1. triclinic Mg4Sn2SiGeN8 (No. 1): PBEsol volume of the unit cell 200.6 Å³, number of formula units Z 1, volume per atom 12.54 Å³
2. rhombohedral Cr2S3: PBE volume of the unit cell (hexagonal axes) 505.5 Å³, number of formula units Z 6
3. rhombohedral InAlZnO4 (No. 160): SevenNet-0 (machine-learned potential) volume of the unit cell (hexagonal axes, 21 atoms) 244.8 Å³
4. ZrSi3O8 (C2): PBEsol volume of the unit cell (24 atoms) 431.7 Å³
5. tetragonal NaAlSiO4 (No. 82): r2SCAN volume of the unit cell (14 atoms) 185.9 Å³
6. Hf3Rh2PdGaAl2 (Amm2): r2SCAN volume of the unit cell (Z = 2) 303.1 Å³
7. monoclinic Li3Pm2TbSe6 (No. 12): r2SCAN volume of the unit cell (Z = 2) 580.1 Å³
8. tetragonal NiGe (No. 129): HSE06 volume of the unit cell 51.39 Å³, number of formula units Z 2